DFT results

We ran DFT (r2SCAN) on Ti6Ge (space group Cmcm, no. 63) and found that its unit-cell volume is 1856 Å³, its number of atoms in the cell is 112 and its volume per atom is 16.57 Å³.

We ran DFT (r2SCAN) on Hf3H2Te2 (space group I4_1/acd, no. 142) and found that its unit-cell volume is 1042 Å³ and its number of formula units Z is 8.

When HfCo2In (space group Fm-3m, no. 225) is calculated with optB86b-vdW, the unit-cell volume is 237.0 Å³, the number of atoms in the cell is 16 and the volume per atom is 14.81 Å³.

When BaAuAgGe2 (space group F222) is calculated with DFT (PBEsol), the unit-cell volume (20 atoms) is 441.6 Å³.

We ran PET-MAD-S 1.6 (machine-learned potential) on CsBrF2 (space group R-3m) (remark: doubtful: it relaxed to a cell whose proportions differ from the given one's by over 8%) and found that its unit-cell volume (hexagonal axes, Z = 3) is 368.5 Å³ and its volume per atom is 30.71 Å³.

When ZrSnS2Se2 (space group P3m1, no. 156) is calculated with DFT (LDA), the unit-cell volume is 139.2 Å³, the number of atoms in the cell is 6 and the volume per atom is 23.19 Å³.

When CuZnS2 (space group I-42d) is calculated with DFT (r2SCAN), the unit-cell volume is 294.2 Å³ and the number of atoms in the cell is 16.

When AlBP2 (space group Pmn21) is calculated with AM05, the unit-cell volume (8 atoms) is 124.2 Å³ and the volume per atom is 15.52 Å³.

When C15 ZrNi2 is calculated with vdW-DF-cx, the unit-cell volume (Z = 8) is 323.0 Å³.

We ran r²SCAN+D3(BJ) on Al4Se3SCl4 (space group P3m1, no. 156) and found that its unit-cell volume is 302.1 Å³ and its number of formula units Z is 1.

When LiInO2 (space group I4_1/amd, no. 141) is calculated with DFT (r2SCAN), the unit-cell volume (16 atoms) is 174.5 Å³.

When SnZn3Te4 (space group P4/mmm, no. 123) is calculated with DFT (PBE), the unit-cell volume is 210.5 Å³, the number of formula units Z is 1 and the volume per atom is 26.31 Å³.